Computed values

Sb2SeTe2 (C2/m, #12)
functional: PET-OMAD-S+D3(BJ) (machine-learned potential)
unit cell volume: 559.0 Å³
number of formula units Z: 4

Mg3La3CoPd2 (P-62m, #189)
functional: DFT-PBEsol
volume of the unit cell: 201.9 Å³
number of atoms in the cell: 9
volume per atom: 22.44 Å³

RbAlO2 (I-42d, #122)
functional: r²SCAN+D3(BJ)-ATM
unit cell volume: 245.0 Å³
number of atoms in the cell: 16

TiSiO4 (F-43m, #216)
functional: r²SCAN+rVV10
volume of the unit cell: 491.3 Å³
number of formula units Z: 4

Mn6Bi2P (P-62m, #189)
functional: MACE-MPA-0 (machine-learned potential)
unit cell volume: 141.8 Å³
number of atoms in the cell: 9

LiInSnSe4 (I-4, #82)
functional: r²SCAN+rVV10
unit-cell volume (14 atoms): 389.5 Å³

Sr2MgReO6 (I4/m)
functional: DFT-r2SCAN
volume of the conventional unit cell: 244.8 Å³
number of atoms in the cell: 20

HfAsBi (P4/nmm)
functional: DFT (LDA)
unit cell volume: 135.4 Å³
number of formula units Z: 2

CuYS2 (P-4m2, #115)
functional: vdW-DF2
volume of the unit cell: 102.5 Å³
number of formula units Z: 1

CuAu-type MgIn
functional: r²SCAN+rVV10
conventional cell volume (Z = 1): 44.78 Å³

rutile NiF2 (P42/mnm)
functional: r²SCAN+D3
cell volume V (Z = 2): 65.70 Å³

SrHgF3 (R3c, #161)
functional: PET-MAD-S 1.6 (machine-learned potential)
unit cell volume (hexagonal axes, 30 atoms): 569.3 Å³

MgAl2GeN4 (I-42m)
functional: PET-OMat-S (machine-learned potential)
unit-cell volume (Z = 2): 181.2 Å³

In2ZnN (Cmcm)
functional: DFT-PBEsol
cell volume (16 atoms): 266.3 Å³
volume per atom: 16.64 Å³

Sr2IrNbO6 (I4/m, #87)
functional: r²SCAN+rVV10
cell volume V: 250.2 Å³
number of atoms in the cell: 20

Li2Nb2Se3Te (P3m1, #156)
functional: DFT-r2SCAN
volume of the unit cell: 155.0 Å³
number of formula units Z: 1
volume per atom: 19.37 Å³

In2AlN2As (Cm)
functional: DFT-PBEsol
unit-cell volume (Z = 2): 201.0 Å³
volume per atom: 16.75 Å³

ordered NbAs0.5P0.5 (Imm2, #44)
functional: PET-OMAD-S (machine-learned potential)
conventional cell volume: 131.1 Å³
number of atoms in the cell: 8
volume per atom: 16.39 Å³

ordered Zn0.5Cd0.5H2F4 (F222, #22)
functional: SevenNet-0+D3(BJ) (machine-learned potential)
unit cell volume: 535.4 Å³
number of atoms in the cell: 56

TiCr5 (C2/m, #12)
functional: HSEsol
unit-cell volume (12 atoms): 138.3 Å³

Ba3Zn2Sb4 (C2/m, #12)
functional: AM05
unit-cell volume (18 atoms): 589.8 Å³

La2YSnSb (Pmc21, #26)
functional: DFT-PBEsol
volume of the conventional unit cell: 304.7 Å³
number of formula units Z: 2

Sc3Cu2Zn3 (P-62m)
functional: DFT-r2SCAN
volume of the conventional unit cell (Z = 1): 137.2 Å³

scheelite SrWO4 (I41/a, #88)
functional: PBE0
unit cell volume: 354.7 Å³
number of formula units Z: 4